First-principles data

Compound & Symmetry & Theory & Result \\
\hline
LaTiO & P4/nmm & hybrid DFT (HSE06) & unit-cell volume (6 atoms) 107.2 Å³ \\
Sr2SiO4 & I4/mmm & rSCAN & unit-cell volume 167.6 Å³; number of atoms in the cell 14; volume per atom 11.97 Å³ \\
Pt$_{5}$Au & Cmmm & EAM (force field) & unit-cell volume 184.3 Å³; number of atoms in the cell 12; volume per atom 15.36 Å³ \\
NbRuAl$_{2}$ & I-4m2 & SevenNet-0 (machine-learned potential) & unit-cell volume 124.2 Å³; number of atoms in the cell 8; volume per atom 15.52 Å³ \\
PtAuCuIn & F222 & hybrid DFT (HSE06) & unit-cell volume (16 atoms) 258.6 Å³; volume per atom 16.16 Å³ \\
Mg$_{3}$NiCuSb$_{3}$ & P3m1 & DFT (r2SCAN) & unit-cell volume 166.6 Å³; number of formula units Z 1 \\
Ir$_{5}$CuAl$_{4}$ & P4/mmm & DFT-PBEsol & unit-cell volume (Z = 1) 132.7 Å³ \\
NaNi$_{2}$AlO$_{6}$ & C2/m & r²SCAN+rVV10 & unit-cell volume 221.4 Å³; number of atoms in the cell 20; volume per atom 11.07 Å³ \\
rutile titanium dioxide & P4$_{2}$/mnm & CHGNet 0.3.0 (machine-learned potential) & unit-cell volume (Z = 2) 64.17 Å³; volume per atom 10.69 Å³ \\
In$_{2}$AlN$_{3}$ & Cm & DFT-PBEsol & unit-cell volume 328.6 Å³; number of formula units Z 4 \\
Ca$_{2}$CrAs$_{3}$ & P-1 & MACE-MPA-0 (machine-learned potential) & unit-cell volume (Z = 2) 277.5 Å³; volume per atom 23.13 Å³ \\
Mg$_{6}$Sb$_{2}$N & Fm-3m & DFT (r2SCAN) & unit-cell volume (Z = 4) 697.0 Å³ \\